Simulation summary

## LaMn3Cr4O12 (Im-3)
r²SCAN+U results
total magnetic moment per atom: 0.00 μB/atom

## tetragonal CuLaBaO4 (I4mm)
r2SCAN meta-GGA results
formation enthalpy: -2.43 eV per atom